DFT results

Al4AuSr (Cmcm) by r2SCAN → mean Bader basin volume V_Bader of Sr 18.0 Å^3, mean Bader basin volume V_Bader of Au 36.0 Å^3, mean Bader basin volume V_Bader of Al 16.9 Å^3
ScMgAg3 (Cmcm) by r2SCAN → mean Bader basin volume V_Bader of Sc 11.7 Å^3, mean Bader basin volume V_Bader of Mg 6.3 Å^3, mean Bader basin volume V_Bader of Ag 24.7 Å^3
Au5GaZn4 (P4/mmm) by r2SCAN → mean Bader basin volume V_Bader of Au 20.1 Å^3, mean Bader basin volume V_Bader of Zn 11.3 Å^3, mean Bader basin volume V_Bader of Ga 13.7 Å^3
Ca3NiMnO6 (R-3c) by r2SCAN+U → mean Bader basin volume V_Bader of Ca 11.3 Å^3, mean Bader basin volume V_Bader of Ni 10.2 Å^3, mean Bader basin volume V_Bader of Mn 6.4 Å^3, mean Bader basin volume V_Bader of O 12.6 Å^3
C4H9Br2NO2 (P2_12_12_1) by r2SCAN+rVV10 → mean Bader basin volume V_Bader of C 7.5 Å^3, mean Bader basin volume V_Bader of H 5.2 Å^3, mean Bader basin volume V_Bader of O 16.4 Å^3, mean Bader basin volume V_Bader of N 13.1 Å^3, mean Bader basin volume V_Bader of Br 39.7 Å^3
Pd3ScZr2 (P4/mmm) by r2SCAN → mean Bader basin volume V_Bader of Sc 10.7 Å^3, mean Bader basin volume V_Bader of Zr 14.8 Å^3, mean Bader basin volume V_Bader of Pd 23.2 Å^3
Au9InSn2 (P-1) by r2SCAN → mean Bader basin volume V_Bader of Au 20.0 Å^3, mean Bader basin volume V_Bader of In 16.1 Å^3, mean Bader basin volume V_Bader of Sn 20.1 Å^3
BaCaCuS3 (C2/m) by r2SCAN → mean Bader basin volume V_Bader of Ba 26.6 Å^3, mean Bader basin volume V_Bader of Ca 12.9 Å^3, mean Bader basin volume V_Bader of Cu 13.3 Å^3, mean Bader basin volume V_Bader of S 30.7 Å^3
SnWO4 (P2/c) by r2SCAN → mean Bader basin volume V_Bader of Sn 23.7 Å^3, mean Bader basin volume V_Bader of W 9.2 Å^3, mean Bader basin volume V_Bader of O 15.0 Å^3
CrF6Hf (I4/mmm) by r2SCAN+U → mean Bader basin volume V_Bader of Cr 10.5 Å^3, mean Bader basin volume V_Bader of Hf 9.8 Å^3, mean Bader basin volume V_Bader of F 16.7 Å^3
LiNaS4Sn2 (Fmm2) by r2SCAN → mean Bader basin volume V_Bader of Na 9.1 Å^3, mean Bader basin volume V_Bader of Li 3.7 Å^3, mean Bader basin volume V_Bader of Sn 20.8 Å^3, mean Bader basin volume V_Bader of S 31.0 Å^3
Tl3Pb2US6 (C2/m) by r2SCAN+rVV10 → mean Bader basin volume V_Bader of Tl 30.2 Å^3, mean Bader basin volume V_Bader of Pb 24.5 Å^3, mean Bader basin volume V_Bader of U 18.6 Å^3, mean Bader basin volume V_Bader of S 28.1 Å^3
Y2Sc6Zr (P6/mmm) by r2SCAN → mean Bader basin volume V_Bader of Y 25.1 Å^3, mean Bader basin volume V_Bader of Sc 23.6 Å^3, mean Bader basin volume V_Bader of Zr 43.1 Å^3
AlIn3Sr2 (Cm) by r2SCAN → mean Bader basin volume V_Bader of Sr 21.4 Å^3, mean Bader basin volume V_Bader of In 34.5 Å^3, mean Bader basin volume V_Bader of Al 25.2 Å^3
CrCuS4Ti (P2/m) by r2SCAN → mean Bader basin volume V_Bader of Cu 11.1 Å^3, mean Bader basin volume V_Bader of Cr 9.4 Å^3, mean Bader basin volume V_Bader of Ti 8.8 Å^3, mean Bader basin volume V_Bader of S 22.2 Å^3
Ru2Tm5 (C2/c) by r2SCAN → mean Bader basin volume V_Bader of Tm 20.3 Å^3, mean Bader basin volume V_Bader of Ru 34.1 Å^3
Co(H2PO4)2·2H2O (P2_1/c) by r2SCAN+U+rVV10 → mean Bader basin volume V_Bader of Co 9.4 Å^3, mean Bader basin volume V_Bader of H 1.4 Å^3, mean Bader basin volume V_Bader of P 2.8 Å^3, mean Bader basin volume V_Bader of O 15.8 Å^3
Br6Co2Tl (C2/c) by r2SCAN+U+rVV10 → mean Bader basin volume V_Bader of Tl 25.3 Å^3, mean Bader basin volume V_Bader of Co 14.1 Å^3, mean Bader basin volume V_Bader of Br 36.9 Å^3
La5Mg4Sn (P4/mmm) by r2SCAN → mean Bader basin volume V_Bader of La 31.1 Å^3, mean Bader basin volume V_Bader of Mg 30.2 Å^3, mean Bader basin volume V_Bader of Sn 39.0 Å^3
FeSi3Zr3 (C2/m) by r2SCAN → mean Bader basin volume V_Bader of Zr 14.9 Å^3, mean Bader basin volume V_Bader of Fe 13.8 Å^3, mean Bader basin volume V_Bader of Si 19.4 Å^3
C7H8CuN4S2 (P-1) by r2SCAN+rVV10 → mean Bader basin volume V_Bader of Cu 11.8 Å^3, mean Bader basin volume V_Bader of C 9.3 Å^3, mean Bader basin volume V_Bader of N 13.5 Å^3, mean Bader basin volume V_Bader of H 5.5 Å^3, mean Bader basin volume V_Bader of S 29.0 Å^3
Cu2F9HgRb3 (C2) by r2SCAN+U → mean Bader basin volume V_Bader of Rb 23.4 Å^3, mean Bader basin volume V_Bader of Cu 8.9 Å^3, mean Bader basin volume V_Bader of Hg 17.1 Å^3, mean Bader basin volume V_Bader of F 13.9 Å^3
Ba2Pt4CuAs3 (P-4m2) by r2SCAN → mean Bader basin volume V_Bader of Ba 23.3 Å^3, mean Bader basin volume V_Bader of Pt 22.5 Å^3, mean Bader basin volume V_Bader of Cu 13.6 Å^3, mean Bader basin volume V_Bader of As 18.4 Å^3
CrNi9Sn2 (P4/mmm) by r2SCAN → mean Bader basin volume V_Bader of Cr 9.8 Å^3, mean Bader basin volume V_Bader of Ni 11.6 Å^3, mean Bader basin volume V_Bader of Sn 14.7 Å^3